{"compound": "Sc₂VC₂", "space_group": "C2/c", "method": "r²SCAN+SOC", "cell volume [Å³]": 271.5, "number of atoms in the cell": 20}
{"compound": "kotulskite (palladium monotelluride)", "space_group": "P6₃/mmc", "method": "DFT (r2SCAN)", "cell volume (Z = 2) [Å³]": 86.92}